DFT results

| crystal | symmetry | system | theory | result |
|---|---|---|---|---|
| AuSn2 intermetallic | #140 | - | r²SCAN | mean Bader charge on gold atoms -0.82 e; mean Bader charge on tin atoms 0.41 e |
| Sc2TeO6 | P42/mnm | Nd on Sc's site | r2SCAN with HSE06 band edges | PL FWHM (300 K, hole capture, initial charge -2) 0.63 eV |
| Al8SbAs7 | F-43m | O on Sb's site | HSE | transition level ε(+1/0) measured from the VBM 1.19 eV; transition level ε(+1/0) measured down from the CBM 0.50 eV; transition level ε(0/−1) measured down from the CBM 0.37 eV |
| HfO2(010) (Pbca) with a cubic Cu3Au(100) overlayer | - | - | r2SCAN+rVV10 | shortest interfacial contact distance 1.98 Å; interface dipole Δ 0.58 eV |
| CdLaLuSiO6 | #146 | lattice fixed to that of MgLaLuSiO6 | r²SCAN | wavenumber of the lowest-lying optical phonon at the Brillouin zone centre (negative if imaginary) 125.8 cm^-1; mean high-frequency relative permittivity 4.256; zero-frequency electronic refractive index (directional average) 2.063; birefringence Δn (ne − no) -0.073 |
| K2C6O4Br2·2H2O | #14 | - | r2SCAN+rVV10 and r2SCAN | hole Fröhlich coupling constant 7.93; average LO phonon energy 31 meV |
| blödite (Na2Mg(SO4)2·4H2O) | - | - | r2SCAN shifted to the HSE06 gap | direct absorption onset at α = 1 μm⁻¹ 8.56 eV; calculated blueshift of the absorption onset from the bandgap 1.27 eV; direct absorption onset at α = 10 μm⁻¹ 9.29 eV; linear absorption coefficient (direct transitions, 589 nm) 0.00 per μm; photovoltaic efficiency limit of a 0.5 μm film from direct optical transitions 0.0 % |
| Nb8PdSi2Sb4 | #121 | - | r²SCAN | DOS at EF with SOC 0.52 per eV per atom |
| tetragonal Si3Ge(210) [diamond structure (310)] with a hexagonal CrSb(10-10) overlayer | - | - | r2SCAN+rVV10 | shortest interfacial contact distance 2.55 Å; interface dipole Δ 0.00526 eV |
| titanium molybdenum carbide Ti3MoC4 | #65 | - | r²SCAN | V/N 10.1 Å³/atom |
| barium magnesium hafnium selenide Ba2MgHfSe5 | #36 | - | r2SCAN+rVV10 | electron effective mass along the a axis 0.21 m_e; electron effective mass along the c axis 1.0 m_e; conduction-band effective mass along b 4.0 m_e |
| SrWON2 | #26 | - | r²SCAN | mean Bader charge on strontium atoms 1.59 e; mean Bader charge on tungsten atoms 2.69 e; mean Bader charge on oxygen atoms -1.30 e; mean Bader charge on nitrogen atoms -1.49 e |
| Ti3Ni4Ge2Sn2 | #71 | - | SevenNet-l3i5 (machine-learned potential) | max. Γ phonon freq. (computed cell) 338.8 cm^-1 |
| MnSb2O6 | #150 | - | r2SCAN+U | ΔE_hull 0.0 meV atom⁻¹; mass density 6.13 g/cm^3; formation energy E_f calculated with spin–orbit coupling (SOC) -1.782 eV per atom |
| SnGe3Se2Te2 | #8 | - | SG4 | V/N 24.6 Å³/atom |
| Na2NbCl2Br4 | #12 | - | SevenNet-0 (machine-learned potential) | E_f -1.39 eV per atom |